At the r2SCAN+rVV10 level, UB2O6 [C2] shows an elastic shear modulus of 37.1 GPa and a Young's modulus (Y) of 91.1 GPa. According to r2SCAN, IrBi2 [P21/c] has an elastic shear modulus of 56 GPa and a Young's modulus (Y) of 143 GPa. According to r2SCAN, MnFeCoSi [F-43m] has an elastic shear modulus of 133 GPa and a Young's modulus (Y) of 335 GPa. At the r2SCAN level, Ni3Sn-type ZrNi3 shows an elastic shear modulus of 78 GPa and a Young's modulus (Y) of 205 GPa. At the PBE level, hexagonal Ta3Mn3B2C [#189] shows an elastic shear modulus of 188 GPa and a Young's modulus (Y) of 466 GPa. At the r2SCAN level, Pa8Ni6Sn [R-3] shows an elastic shear modulus of 35 GPa and a Young's modulus (Y) of 95 GPa. According to PBE, orthorhombic HoAu [#63] has an elastic shear modulus of 18 GPa and a Young's modulus (Y) of 50 GPa. At the r2SCAN level, TlZrSe2 [P63/mmc] shows an elastic shear modulus of 12 GPa and a Young's modulus (Y) of 33 GPa. At the r2SCAN level, orthorhombic LuZrNi2 [#38] shows an elastic shear modulus of 34 GPa and a Young's modulus (Y) of 94 GPa. According to r2SCAN, monoclinic BaAl2As2O7 [#8] has an elastic shear modulus of 22 GPa and a Young's modulus (Y) of 57 GPa. At the r2SCAN level, cubic FeBe3 [#221] shows an elastic shear modulus of 114 GPa and a Young's modulus (Y) of 275 GPa. According to r2SCAN, Ti3Ge [Pm-3m] has an elastic shear modulus of 58 GPa and a Young's modulus (Y) of 153 GPa. According to PBE, antifluorite Na2Se [Fm-3m] has an elastic shear modulus of 15 GPa and a Young's modulus (Y) of 37 GPa. According to r2SCAN+rVV10, tetragonal RbCuMoS4 [#82] has an elastic shear modulus of 14 GPa and a Young's modulus (Y) of 35 GPa. At the r2SCAN level, Ca2BiVO6 [Cmc21] shows an elastic shear modulus of 32 GPa and a Young's modulus (Y) of 82 GPa. According to r2SCAN, monoclinic WReNi2Ir2 [#11] has an elastic shear modulus of 139 GPa and a Young's modulus (Y) of 366 GPa. At the PBE level, orthorhombic EuReMnB6 [#44] shows an elastic shear modulus of 162 GPa and a Young's modulus (Y) of 391 GPa. At the r2SCAN level, TaCoSi [Cmcm] (no spin) shows an elastic shear modulus of 157 GPa and a Young's modulus (Y) of 393 GPa. According to PBE, rhombohedral SmRh3 [#166] has an elastic shear modulus of 53 GPa and a Young's modulus (Y) of 143 GPa. According to r2SCAN, monoclinic RbNaMoO4 [#4] has an elastic shear modulus of 12 GPa and a Young's modulus (Y) of 32 GPa. According to r2SCAN, cubic Re3Al [#225] has an elastic shear modulus of 110 GPa and a Young's modulus (Y) of 296 GPa. According to r2SCAN+rVV10, orthorhombic Cs5Nb2S4Br9 [#71] has an elastic shear modulus of 7 GPa and a Young's modulus (Y) of 19 GPa. At the r2SCAN+rVV10 level, Cs2LiYI6 [Fm-3m] shows an elastic shear modulus of 10 GPa and a Young's modulus (Y) of 25 GPa. At the r2SCAN+rVV10 level, trigonal KCrTe2 [#164] shows an elastic shear modulus of 25 GPa and a Young's modulus (Y) of 62 GPa. At the r2SCAN level, Rh2VSb [I4/mmm] shows an elastic shear modulus of 95 GPa and a Young's modulus (Y) of 245 GPa. At the r2SCAN+U level, MgNiF6 [P312] shows an elastic shear modulus of 43.4 GPa and a Young's modulus (Y) of 109 GPa. At the r2SCAN level, triclinic Na2SiSe3 [#2] shows an elastic shear modulus of 6.4 GPa and a Young's modulus (Y) of 16 GPa. According to r2SCAN, orthorhombic Hf2Ni [#62] has an elastic shear modulus of 48 GPa and a Young's modulus (Y) of 130 GPa. According to r2SCAN, LuIr3Be2 [P6/mmm] has an elastic shear modulus of 70 GPa and a Young's modulus (Y) of 187 GPa. At the PBE level, tetragonal Ca2GdMg2 [#139] shows an elastic shear modulus of 14 GPa and a Young's modulus (Y) of 35 GPa. According to r2SCAN, monoclinic ordered NiTe0.5Se1.5 [#4] (non-spin-polarized) has an elastic shear modulus of 36 GPa and a Young's modulus (Y) of 95 GPa. According to r2SCAN+rVV10, Li2PbF6 [R-3] has an elastic shear modulus of 16 GPa and a Young's modulus (Y) of 41 GPa.